When Ti2WSi6 in C222, no. 21 is calculated with GGA-PBEsol, the shear elastic modulus is 148 GPa and the elastic modulus is 348 GPa.

When Y4Pd15Sb in P4/mmm, no. 123 is calculated with r2SCAN meta-GGA, the Drude plasma frequency is 3.38 eV, the rms band velocity at the Fermi level is 5.74 ×10⁵ m/s, the ρ·λ is 26.4 ×10⁻¹⁶ Ω m², the minimum plasma frequency is 2.95 eV, the plasma frequency along the direction where it is highest is 3.58 eV and the resistivity scaling figure of merit ρλ for the best axis is 23.4 ×10⁻¹⁶ Ω m².

We ran r²SCAN with HSE06 band edges on crystalline HfV on amorphous ZrO2 with 4.5 O/nm² between them (remark: a learned potential made the glass; doubtful) and found that its p-type Schottky barrier height is 4.28 eV.

When Co2ZrGa Heusler alloy is calculated with r2SCAN meta-GGA, the Drude plasma frequency is 3.85 eV, the rms band velocity at the Fermi level is 5.67 ×10⁵ m/s and the ρ·λ is 19.1 ×10⁻¹⁶ Ω m².

We ran r²SCAN + SOC on hole-type charge carriers in Cu2CdGeSe2S2 in C2, no. 5 (remark: The undoped crystal's own electrons and holes change the coefficient by 10 μV/K or more up to 10¹⁸ per cm³ at 600 K and up to 10¹⁹ at 900 K, and the second set's often at heavier doping and lower temperature too. Those values, of which some even have their sign reversed, hang on the gap, and on giving electrons and holes the same relaxation time. r2SCAN usually makes a gap too narrow. HSE06 gives these bands a gap of 1.18 eV) and found that its peak relaxation-time-normalized power factor at 300 K is 16 ×10¹⁰ W/(m K² s), its peak relaxation-time-normalized power factor at 600 K is 46 ×10¹⁰ W/(m K² s) and its peak relaxation-time-normalized power factor at 900 K is 72 ×10¹⁰ W/(m K² s).

When CoInSb in F-43m, no. 216 is calculated with r2SCAN meta-GGA, the interband contribution to ε_2 at 0.5 eV is 62, the interband contribution to ε_2 at 0.75 eV is 35, the interband contribution to ε_2 at 1 eV is 27, the interband contribution to ε_2 at 1.25 eV is 20, the interband contribution to ε_2 at 1.5 eV is 17 and the interband contribution to ε_2 at 2 eV is 25.

We ran r2SCAN meta-GGA on K4Ti5(CN2)10 in C2/m and found that its calculated density is 2.63 g/cm3, its atomisation energy per atom is 5.58 eV per atom and its D(E_F) is 0.262 per eV per atom.

We ran r2SCAN meta-GGA on LaCo4B4 in P42/n, no. 86 (remark: metallic, and in good metals electrons carry most of the heat) and found that its Pugh's ratio B/G is 1.83, its longitudinal sound velocity v_L is 7.16 km/s, its transverse speed of sound is 4.03 km/s, its average elastic wave velocity v_m is 4.48 km/s, its Debye temperature is 609 K and its minimum lattice contribution to the thermal conductivity is 1.8 W/(m·K).